r²SCAN gives hexagonal RuMg₃Y₁₀ (P6₃/mmc, hexagonal) a formation energy per atom of -0.13 eV/atom.
r²SCAN predicts that tetragonal Fe₆Nb₂B (I4/mmm, tetragonal) has a g(E_F) of 0.74 per eV per atom.
rVV10 predicts that an atomically thin sheet of rhombohedral NiO₂ (R3̄m, rhombohedral) (3 layers) has a cleaving energy of 0.45 J m-2.
HSE predicts that orthorhombic VCrMnO₄ (Imma, orthorhombic) has a largest magnitude of the magnetisation integrated over one Mn-centred atomic sphere of 4.05 Bohr magnetons, a largest magnitude of the magnetisation integrated over one Cr-centred atomic sphere of 2.47 Bohr magnetons and a largest magnitude of the magnetisation integrated over one V-centred atomic sphere of 1.54 Bohr magnetons.